Simulation summary

Within r²SCAN, NiMg5La in No. 63 is found to have a magnitude of the Ni quadrupole coupling constant of 26.1 MHz and a highest nuclear quadrupole resonance frequency of nickel of 13.2 MHz.
Within r²SCAN, Sr2NBr in R-3m is found to have a magnitude of the N quadrupole coupling constant of 0.518 MHz, a highest nuclear quadrupole resonance frequency of nitrogen of 0.388 MHz, an EFG Vzz (Br) of 6.96 ×10²¹ V/m², a ηQ(Br) of 0.00, a magnitude of the Br quadrupole coupling constant of 51.9 MHz and a highest nuclear quadrupole resonance frequency of bromine of 26.0 MHz.
Within r2SCAN+rVV10, AlZnSb2 in No. 122 is found to have a magnitude of the Al quadrupole coupling constant of 0.684 MHz, a highest nuclear quadrupole resonance frequency of aluminum of 0.205 MHz, an EFG Vzz (Sb) of 2.22 ×10²¹ V/m², a ηQ(Sb) of 0.56, a magnitude of the Sb quadrupole coupling constant of 29.2 MHz and a highest nuclear quadrupole resonance frequency of antimony of 8.30 MHz.
Within r²SCAN, Cs3BaAs2O8 in No. 12 is found to have a magnitude of the As quadrupole coupling constant of 22.7 MHz and a highest nuclear quadrupole resonance frequency of arsenic of 11.4 MHz.
TiCoS2 in No. 62 was studied in r²SCAN, where its magnitude of the Ti quadrupole coupling constant equals 27.4 MHz and its highest nuclear quadrupole resonance frequency of titanium equals 5.75 MHz.
Within r2SCAN+rVV10, YKCs2Cl6 in No. 14 is found to have a magnitude of the K quadrupole coupling constant of 0.265 MHz, a highest nuclear quadrupole resonance frequency of potassium of 0.146 MHz, an EFG Vzz (Y) of 0.30 ×10²¹ V/m² and a ηQ(Y) of 0.79.
Within r²SCAN, Cu2RuSc2 in No. 139 is found to have a magnitude of the Ru quadrupole coupling constant of 39.8 MHz, a highest nuclear quadrupole resonance frequency of ruthenium of 11.9 MHz, an EFG Vzz (Cu) of 0.41 ×10²¹ V/m², a ηQ(Cu) of 0.00, a magnitude of the Cu quadrupole coupling constant of 2.17 MHz and a highest nuclear quadrupole resonance frequency of copper of 1.09 MHz.
Within r²SCAN, Ir3Mn2La in No. 191 is found to have a magnitude of the Mn quadrupole coupling constant of 40.2 MHz and a highest nuclear quadrupole resonance frequency of manganese of 12.1 MHz.
C26H24CoN2O12 in No. 2 was studied in r2SCAN+rVV10, where its magnitude of the Co quadrupole coupling constant equals 119 MHz and its highest nuclear quadrupole resonance frequency of cobalt equals 23.3 MHz.
ZnMg3La in No. 11 was studied in r²SCAN, where its magnitude of the Zn quadrupole coupling constant equals 6.18 MHz and its highest nuclear quadrupole resonance frequency of zinc equals 1.68 MHz.
Within r²SCAN, Ba2ZrO3 in Immm is found to have a magnitude of the Zr quadrupole coupling constant of 86.7 MHz and a highest nuclear quadrupole resonance frequency of zirconium of 25.5 MHz.
Within r²SCAN, SrCu4Si2 in I4/mcm is found to have a magnitude of the Cu quadrupole coupling constant of 13.1 MHz, a highest nuclear quadrupole resonance frequency of copper of 6.55 MHz, an EFG Vzz (Si) of -2.58 ×10²¹ V/m² and a ηQ(Si) of 0.77.